{"compound": "Co2PdNi2", "space_group": "R-3m", "method": "DFT-PBE", "remark": "another spin order may be lower", "magnetic moment per formula unit [μB]": 5.16}
{"compound": "In31ZrTe16S32", "space_group": "Cm", "method": "r2SCAN+rVV10", "remark": "the magnetic order is undecided", "total spin moment [μB/formula unit]": 1.00}
{"compound": "ScMgPS", "space_group": "Pnma", "method": "r2SCAN+rVV10", "total spin moment per formula unit [μB]": 0.00}
{"compound": "strontium fluoride", "space_group": "P4/nmm", "method": "DFT-r2SCAN", "total spin moment per formula unit [μB]": 0.00}
{"compound": "rock-salt magnesium telluride", "method": "r2SCAN+rVV10", "total magnetic moment [μB per formula unit]": 0.00}
{"compound": "Nb3TeBr3Cl4", "space_group": "P3m1", "method": "r2SCAN+rVV10", "magnetic moment [μB per formula unit]": 0.00}
{"compound": "CsCu(SO4)2", "space_group": "C2/m", "method": "DFT-r2SCAN", "net magnetic moment [μB per formula unit]": 0.00}
{"compound": "HfTi2MoO8", "space_group": "Cmmm", "method": "DFT-PBE", "remark": "another spin order may be lower", "total magnetic moment per formula unit [μB]": 1.94}
{"compound": "copper manganese tin sulfide", "space_group": "I-4", "method": "DFT-HSE06", "remark": "not the ground state", "magnetic moment [μB per formula unit]": 5.00}
{"compound": "MnPtCoPd", "space_group": "P4mm", "method": "LDA (VWN)", "remark": "not the ground state", "M_tot per f.u. [μ_B]": 6.32}
{"compound": "Mg8Ni3CdSb3Te6", "space_group": "P3m1", "method": "DFT-r2SCAN", "net moment [μB/formula unit]": 0.00}
{"compound": "FeCoPdNi", "space_group": "P4mm", "method": "DFT-PBEsol", "remark": "another spin order may be lower", "net moment [μB/formula unit]": 5.54}
{"compound": "Ni3CoTe8", "space_group": "Pmma", "method": "DFT-r2SCAN", "magnetic moment [μB per formula unit]": 0.00}
{"compound": "Li5RhO4", "space_group": "C2/m", "method": "DFT (LDA)", "remark": "other calculations of this phase find no net moment", "net moment [μB/formula unit]": 1.99}
{"compound": "KBaGe6", "space_group": "P-6m2", "method": "r2SCAN+rVV10", "net moment per formula unit [μB]": 0.00}
{"compound": "La2CrO6", "space_group": "C2/c", "method": "r2SCAN+U", "net moment [μB/formula unit]": 0.00}
{"compound": "orthorhombic cobalt ditelluride", "method": "r2SCAN+rVV10", "total magnetic moment [μB/formula unit]": 1.00}
{"compound": "Na4Pu3SbS8", "space_group": "R-3m", "method": "DFT-r2SCAN", "magnetic moment [μB per formula unit]": 15.00}
{"compound": "KNa2MnF6", "space_group": "P-1", "method": "r2SCAN+U", "remark": "the magnetic order is undecided", "total magnetic moment per formula unit [μB]": 4.0}
{"compound": "germanium dichloride", "space_group": "Pnma", "method": "DFT-r2SCAN", "magnetic moment [μB/formula unit]": 0.00}
{"compound": "Ba4TiSn2RuO12", "space_group": "R-3m", "method": "DFT-PBEsol", "remark": "another spin order may be lower", "magnetic moment [μB/formula unit]": 2.0}
{"compound": "NdCoO3", "space_group": "Pm-3m", "method": "DFT-PBEsol", "total spin moment [μB per formula unit]": 0.00}
{"compound": "Mn4FeIr3N", "space_group": "P4/mmm", "method": "DFT-r2SCAN", "magnetic moment [μB/formula unit]": 3.04}
{"compound": "VO2F·H2O", "space_group": "Cm", "method": "r2SCAN+rVV10", "total magnetic moment [μB per formula unit]": 0.00}
{"compound": "tellurium dioxide", "space_group": "Pbcn", "method": "DFT-HSE06", "magnetic moment [μB per formula unit]": 0.00}
{"compound": "GdZn2SiGe", "space_group": "P4/mmm", "method": "DFT-r2SCAN", "remark": "another spin order may be lower", "magnetic moment [μB/formula unit]": 7.18}
{"compound": "PbCr2SiO6", "space_group": "P4mm", "method": "DFT-r2SCAN", "remark": "another spin order may be lower", "magnetic moment per formula unit [μB]": 4.0}
{"compound": "bismuth copper oxyselenide", "space_group": "P4/nmm", "method": "r2SCAN+rVV10", "total magnetic moment [μB per formula unit]": 0.00}
{"compound": "LiMnF3", "space_group": "R-3", "method": "DFT-r2SCAN", "remark": "not the ground state", "magnetic moment [μB per formula unit]": 5.0}
{"compound": "Ba2MnSe4", "space_group": "Fmmm", "method": "DFT-HSE06", "remark": "not the ground state", "total magnetic moment [μB/formula unit]": 0.02}
{"compound": "NpRh2Al2", "space_group": "I4/mmm", "method": "DFT-PBE", "M_tot per f.u. [μ_B]": 0.00}
{"compound": "Mn3RhPt4", "space_group": "Cmmm", "method": "DFT-r2SCAN", "net moment per formula unit [μB]": 4.49}